Computed values

Calculations on Mg$_2$Zn$_5$Ge$_4$TeO$_{18}$ (space group P3) with PBEsol yield a net moment of 0.00 μB per formula unit.
Calculations on Y$_2$Mg$_3$N$_4$ (space group P3m1) with r2SCAN yield a net moment of 0.00 μB per formula unit.
With PBEsol, we obtain for IrCo (space group R$\bar{3}$m) (remark: doubtful; other calculations of this phase find no net moment) a net moment of 1.41 μB per formula unit.
Calculations on cubic pyrochlore Cd$_2$Nb$_2$O$_7$ with r2SCAN yield a net moment of 0.00 μB per formula unit.
With r2SCAN, we obtain for Sc$_3$VN$_4$ (space group Cmmm) (remark: other calculations of this phase find no net moment) a net moment of 1.63 μB per formula unit.
Calculations on Cu$_2$ZnCl$_6$ (space group C2/m) with PBE+D3(BJ) (remark: another spin order may be lower) yield a net moment of 2.00 μB per formula unit.
Calculations on Ti3S4F (space group P63/mmc) with r2SCAN+rVV10 (remark: the magnetic order is undecided) yield a net moment of 0.00 μB per formula unit.
With r2SCAN, we obtain for Na$_2$LiSbSe$_3$ (space group P2$_1$3) a net moment of 0.00 μB per formula unit.
Calculations on Pd$_3$Al$_4$ (space group R$\bar{3}$m) with r2SCAN yield a net moment of 0.00 μB per formula unit.
With r2SCAN, we obtain for CaMnTe$_2$ (space group C2/m) a net moment of 0.00 μB per formula unit.
Calculations on ThCu2As2 (space group P-3m1) with r2SCAN+rVV10 yield a net moment of 0.00 μB per formula unit.
With LDA, we obtain for PuMn$_2$ (space group P6$_3$/mmc) (remark: doubtful; another spin order may be lower) a net moment of 2.47 μB per formula unit.
With r2SCAN, we obtain for Al$_2$WN$_4$ (space group Cc) a net moment of 0.00 μB per formula unit.
Calculations on HfTiPd$_2$ (space group P4/mmm) with r2SCAN yield a net moment of 0.00 μB per formula unit.
Calculations on V$_2$Pt$_3$ (space group Immm) with r2SCAN yield a net moment of 0.00 μB per formula unit.
With r2SCAN, we obtain for NaLi$_2$PuCl$_6$ (space group R3) a net moment of 5.0 μB per formula unit.
Calculations on Ac2MoO6 (space group I41/acd) with r2SCAN yield a net moment of 0.00 μB per formula unit.
With r2SCAN, we obtain for Li2BaCaAl2N4 (space group P21/c) a net moment of 0.00 μB per formula unit.
With r2SCAN, we obtain for NaScSe$_2$ (space group R$\bar{3}$m) a net moment of 0.00 μB per formula unit.
Calculations on TiNbO$_4$ (space group I$\bar{4}$m2) with r2SCAN yield a net moment of 0.67 μB per formula unit.
Calculations on YPb$_2$ (space group Cmcm) with r2SCAN yield a net moment of 0.00 μB per formula unit.
With SCAN, we obtain for alpha-Na$_2$IrO$_3$ a net moment of 1.00 μB per formula unit.
With PBE, we obtain for Ni$_2$Cu$_9$As$_3$ (space group Amm2) a net moment of 0.00 μB per formula unit.
Calculations on Y2MnGa6 (space group Fm-3m) with r2SCAN yield a net moment of 2.57 μB per formula unit.
Calculations on SrPoO$_3$ (space group Pnma) with r2SCAN yield a net moment of 0.00 μB per formula unit.
Calculations on Sc$_4$Hf$_3$WN$_8$ (space group R$\bar{3}$m) with PBEsol yield a net moment of 0.00 μB per formula unit.
With PBEsol, we obtain for CaOsO$_4$ (space group I4$_1$/a) a net moment of 0.00 μB per formula unit.
With PBE0, we obtain for La$_2$GaFeO$_6$ (space group R$\bar{3}$) (remark: not the ground state) a net moment of 5.0 μB per formula unit.
With r2SCAN, we obtain for Ba2Mg17 (space group R-3m) a net moment of 0.00 μB per formula unit.
With r2SCAN+U, we obtain for Ca$_2$Co$_3$O$_8$ (space group P$\bar{1}$) (remark: the magnetic order is undecided) a net moment of 1.00 μB per formula unit.
With r2SCAN, we obtain for KB$_2$H$_7$ (space group P2$_1$2$_1$2$_1$) a net moment of 0.00 μB per formula unit.
With r2SCAN, we obtain for Li6MgSiAs4 (space group I-42m) a net moment of 0.00 μB per formula unit.